Calculated properties

[r2SCAN+U] Ni3Zn2O8 in C2/m: F_vib(50 K) = 78 meV atom⁻¹, F_vib(100 K) = 78 meV atom⁻¹, F_vib(200 K) = 71 meV atom⁻¹, F_vib(298 K) = 59 meV atom⁻¹, F_vib(600 K) = -12 meV atom⁻¹, F_vib(1000 K) = -161 meV atom⁻¹
[r2SCAN+U] SrCoSe2O8 in R-3: F_vib(50 K) = 70 meV atom⁻¹, F_vib(100 K) = 68 meV atom⁻¹, F_vib(200 K) = 56 meV atom⁻¹, F_vib(298 K) = 37 meV atom⁻¹, F_vib(600 K) = -56 meV atom⁻¹, F_vib(1000 K) = -233 meV atom⁻¹
[r²SCAN] VGaO4 in Cmcm: F_vib(50 K) = 78 meV atom⁻¹, F_vib(100 K) = 77 meV atom⁻¹, F_vib(200 K) = 70 meV atom⁻¹, F_vib(298 K) = 56 meV atom⁻¹, F_vib(600 K) = -20 meV atom⁻¹, F_vib(1000 K) = -175 meV atom⁻¹
[r²SCAN] Be3Cd4Si3O12Se in P-43n: F_vib(50 K) = 85 meV atom⁻¹, F_vib(100 K) = 83 meV atom⁻¹, F_vib(200 K) = 74 meV atom⁻¹, F_vib(298 K) = 59 meV atom⁻¹, F_vib(600 K) = -21 meV atom⁻¹, F_vib(1000 K) = -178 meV atom⁻¹
[r²SCAN] Y3GdO6 in C2: F_vib(50 K) = 58 meV atom⁻¹, F_vib(100 K) = 56 meV atom⁻¹, F_vib(200 K) = 47 meV atom⁻¹, F_vib(298 K) = 30 meV atom⁻¹, F_vib(600 K) = -61 meV atom⁻¹, F_vib(1000 K) = -239 meV atom⁻¹
[r²SCAN] DyLiO2 in Pnma: F_vib(50 K) = 63 meV atom⁻¹, F_vib(100 K) = 61 meV atom⁻¹, F_vib(200 K) = 52 meV atom⁻¹, F_vib(298 K) = 35 meV atom⁻¹, F_vib(600 K) = -53 meV atom⁻¹, F_vib(1000 K) = -225 meV atom⁻¹
[r2SCAN+rVV10] Y2BaS4 in Cmcm: F_vib(50 K) = 33 meV atom⁻¹, F_vib(100 K) = 30 meV atom⁻¹, F_vib(200 K) = 12 meV atom⁻¹, F_vib(298 K) = -17 meV atom⁻¹, F_vib(600 K) = -146 meV atom⁻¹, F_vib(1000 K) = -377 meV atom⁻¹
[r²SCAN] Na2GeS3 in P21/c: F_vib(50 K) = 35 meV atom⁻¹, F_vib(100 K) = 31 meV atom⁻¹, F_vib(200 K) = 13 meV atom⁻¹, F_vib(298 K) = -16 meV atom⁻¹, F_vib(600 K) = -146 meV atom⁻¹, F_vib(1000 K) = -377 meV atom⁻¹
[r2SCAN+rVV10] K2SiS3 in C2/m: F_vib(50 K) = 39 meV atom⁻¹, F_vib(100 K) = 34 meV atom⁻¹, F_vib(200 K) = 15 meV atom⁻¹, F_vib(298 K) = -14 meV atom⁻¹, F_vib(600 K) = -145 meV atom⁻¹, F_vib(1000 K) = -376 meV atom⁻¹
[r2SCAN+U] FeMg4O5 in P-1: F_vib(50 K) = 70 meV atom⁻¹, F_vib(100 K) = 69 meV atom⁻¹, F_vib(200 K) = 64 meV atom⁻¹, F_vib(298 K) = 52 meV atom⁻¹, F_vib(600 K) = -20 meV atom⁻¹, F_vib(1000 K) = -172 meV atom⁻¹
[r²SCAN] Ca2MnAs2 in Ibam: F_vib(50 K) = 29 meV atom⁻¹, F_vib(100 K) = 25 meV atom⁻¹, F_vib(200 K) = 5 meV atom⁻¹, F_vib(298 K) = -25 meV atom⁻¹, F_vib(600 K) = -162 meV atom⁻¹, F_vib(1000 K) = -404 meV atom⁻¹
[r2SCAN+rVV10] Bi2TeSe2 in R3m: F_vib(50 K) = 16 meV atom⁻¹, F_vib(100 K) = 7 meV atom⁻¹, F_vib(200 K) = -25 meV atom⁻¹, F_vib(298 K) = -68 meV atom⁻¹, F_vib(600 K) = -247 meV atom⁻¹, F_vib(1000 K) = -545 meV atom⁻¹
[r2SCAN+rVV10] HgP2 in R3m: F_vib(50 K) = 35 meV atom⁻¹, F_vib(100 K) = 27 meV atom⁻¹, F_vib(200 K) = 1 meV atom⁻¹, F_vib(298 K) = -36 meV atom⁻¹, F_vib(600 K) = -188 meV atom⁻¹, F_vib(1000 K) = -447 meV atom⁻¹
[r²SCAN] GdFeO3-type RuSrO3: F_vib(50 K) = 57 meV atom⁻¹, F_vib(100 K) = 55 meV atom⁻¹, F_vib(200 K) = 45 meV atom⁻¹, F_vib(298 K) = 26 meV atom⁻¹, F_vib(600 K) = -69 meV atom⁻¹, F_vib(1000 K) = -252 meV atom⁻¹
[r²SCAN] NbTi2C in C2/m: F_vib(50 K) = 59 meV atom⁻¹, F_vib(100 K) = 57 meV atom⁻¹, F_vib(200 K) = 46 meV atom⁻¹, F_vib(298 K) = 27 meV atom⁻¹, F_vib(600 K) = -69 meV atom⁻¹, F_vib(1000 K) = -253 meV atom⁻¹
[r²SCAN] SnHgCu2Se3S in Cm: F_vib(50 K) = 25 meV atom⁻¹, F_vib(100 K) = 18 meV atom⁻¹, F_vib(200 K) = -7 meV atom⁻¹, F_vib(298 K) = -44 meV atom⁻¹, F_vib(600 K) = -200 meV atom⁻¹, F_vib(1000 K) = -466 meV atom⁻¹